Simulation summary

When monoclinic CeSe2Br2 [C2/m] is calculated with r²SCAN+rVV10, the energy above hull is 66 meV/atom, the cohesive energy is 4.03 eV/atom and the density is 4.89 g/cm³.
We ran r²SCAN+rVV10 on triclinic C9H14N2O2 [P-1] and found that its energy above hull is 102 meV/atom, its cohesive energy is 4.64 eV/atom and its density is 1.40 g/cm³.
We ran r²SCAN+rVV10 on orthorhombic C8H6O5Zn [Pca2_1] and found that its energy above hull is 151 meV/atom, its cohesive energy is 5.20 eV/atom and its density is 1.99 g/cm³.
We ran r²SCAN+rVV10 on monoclinic SnPaNa2Te4 [P2/m] and found that its energy above hull is 27 meV/atom, its cohesive energy is 3.74 eV/atom, its density is 5.85 g/cm³ and its formation energy with spin-orbit coupling is -0.912 eV/atom.
When orthorhombic CeCmBr6 [Amm2] is calculated with r²SCAN+rVV10, the energy above hull is 6 meV/atom, the cohesive energy is 4.29 eV/atom, the density is 6.04 g/cm³ and the net moment is 0.00 μB per formula unit.
We ran r²SCAN+U+rVV10 on monoclinic V2LiI6 [C2] and found that its energy above hull is 0.0 meV/atom, its density is 4.94 g/cm³ and its formation energy with spin-orbit coupling is -0.806 eV/atom.
When monoclinic PbBOF3 [P2_1/c] is calculated with r²SCAN+rVV10, the energy above hull is 0.0 meV/atom, the cohesive energy is 5.24 eV/atom, the density is 6.91 g/cm³ and the formation energy with spin-orbit coupling is -2.695 eV/atom.
We ran r²SCAN on triclinic Ir2CuBa4O9 [P1] and found that its energy above hull is 0.0 meV/atom, its cohesive energy is 5.24 eV/atom, its density is 7.72 g/cm³ and its formation energy with spin-orbit coupling is -2.016 eV/atom.
We ran r²SCAN on Sn2OClF [Cmme] and found that its energy above hull is 39 meV/atom, its cohesive energy is 3.91 eV/atom, its density is 5.25 g/cm³ and its formation energy with spin-orbit coupling is -1.590 eV/atom.
When trigonal In3CsBr8 [P-3m1] is calculated with r²SCAN+rVV10, the energy above hull is 106 meV/atom, the cohesive energy is 2.78 eV/atom and the density is 3.29 g/cm³.
When monoclinic ZrFe2I8 [C2/m] is calculated with r²SCAN+U+rVV10, the energy above hull is 51 meV/atom, the density is 4.71 g/cm³ and the formation energy with spin-orbit coupling is -0.650 eV/atom.
When tetragonal LaFr3Br6 [P4_2/m] is calculated with r²SCAN+rVV10, the energy above hull is 1 meV/atom, the density is 5.21 g/cm³ and the formation energy with spin-orbit coupling is -2.138 eV/atom.